DFT results

Q: What does HSE06 give for LiAlC (Pnma)?
A: The total magnetic moment is 0.00 μB per formula unit.

Q: What does r²SCAN+U give for CaSiF6 (R-3)?
A: The total spin moment is 0.00 μB per formula unit.

Q: What does r2SCAN give for Mn1 O4 Pt1 (I41md, #109)?
A: The magnetic moment is 0.00 μB/formula unit.

Q: What does r²SCANh give for Ga3GeSbSiSe3 (P21)?
A: The total spin moment per formula unit is 0.00 μB.

Task: estimate the r2SCAN result for Pd2 Y1 (Fd-3m, #227).
Answer: total spin moment per formula unit 0.00 μB

Task: estimate the r²SCAN+rVV10 result for Sn1 Te1 Zr1 (I4/mmm, #139).
Answer: magnetic moment 0.00 μB/formula unit

Task: estimate the r2SCAN result for BaVO3 (Pm-3m).
Answer: total magnetic moment 1.0 μB/formula unit

Task: estimate the r²SCAN+U+rVV10 result for I8 Mn1 Mo2 (C2/m, #12) (remark: the magnetic order is undecided).
Answer: net moment 0.00 μB/formula unit

Task: estimate the r²SCANh result for rhombohedral Ba2BiSbO6.
Answer: net magnetic moment 0.00 μB/formula unit

Task: estimate the WC result for Co2 In1 Ni2 Pd1 (P3m1, #156) (remark: another spin order may be lower).
Answer: net magnetic moment 3.76 μB/formula unit

Task: estimate the r2SCAN result for Ge2 Ru4 Ti1 V1 (R-3m, #166).
Answer: net magnetic moment 0.00 μB/formula unit

Task: estimate the PBE+U result for Li2 Ni3 O8 W1 (P63mc, #186) (remark: another spin order may be lower).
Answer: magnetic moment per formula unit 4.00 μB

Q: What does r²SCAN+D4 give for F3 H3 N1 P1 (Cm, #8)?
A: The magnetic moment is 0.00 μB/formula unit.

Q: What does r2SCAN give for AgNiS4 (P2/c)?
A: The magnetic moment per formula unit is 0.00 μB.

Task: estimate the r2SCAN result for inverse spinel nickel aluminate (Imma, #74).
Answer: magnetic moment 0.00 μB/formula unit

Q: What does r2SCAN give for Au1 Hf1 (P4/nmm, #129)?
A: The magnetic moment per formula unit is 0.00 μB.

Task: estimate the r2SCAN result for Si1 Sn1 Te3 (P-31m, #162).
Answer: net moment per formula unit 0.00 μB

Q: What does PBE+U give for Cd4 Mn2 O7 (Cmce, #64)?
A: The net moment is 0.00 μB/formula unit.

Task: estimate the PBEsol result for F5 Ni1 Y1 (C2/c, #15) (remark: not the ground state).
Answer: total spin moment 2.00 μB per formula unit

Task: estimate the r2SCAN result for PtSnGe (P21/c).
Answer: magnetic moment 0.00 μB/formula unit

Q: What does HSE06 give for Be1 Ir2 O4 (Pnma, #62)?
A: The magnetic moment is 0.00 μB/formula unit.

Task: estimate the r2SCAN result for Fe5 V3 (Cmmm, #65).
Answer: total magnetic moment per formula unit 7.00 μB

Task: estimate the r²SCAN+rVV10 result for In1 P1 Pt2 (P-4m2, #115).
Answer: magnetic moment per formula unit 0.00 μB

Q: What does r2SCAN give for Ni4 Ru1 Ta1 (F-43m, #216) (remark: another spin order may be lower)?
A: The net magnetic moment is 1.75 μB per formula unit.

Task: estimate the r2SCAN result for calcium iridate (CaIrO3) (Cmcm, #63) (remark: doubtful; other calculations of this phase find no net moment).
Answer: total magnetic moment per formula unit 0.97 μB

Task: estimate the r2SCAN result for Cd2 Pd1 Sr6 (P-62m, #189).
Answer: net magnetic moment 0.00 μB/formula unit

Q: What does r2SCAN give for Ru1 Zn3 (Pm-3m, #221)?
A: The total magnetic moment is 0.00 μB per formula unit.

Task: estimate the r2SCAN result for Co1 Pd4 Ti5 (Pmm2, #25).
Answer: net moment per formula unit 0.00 μB

Task: estimate the r2SCAN result for Ge4 Mg1 Ni15 (P4/mmm, #123).
Answer: magnetic moment 2.53 μB per formula unit

Task: estimate the r2SCAN result for B2 K1 Na2 Pd6 Sr1 (P6/mmm, #191).
Answer: net moment 0.00 μB/formula unit

Q: What does LDA give for Ir2 Mg4 Pt1 (I4/mmm, #139)?
A: The net moment is 0.00 μB/formula unit.

Task: estimate the r²SCAN+U result for Mo1 O3 Sm1 (Pnma, #62) (remark: 4f moments left out).
Answer: total spin moment 0.00 μB/formula unit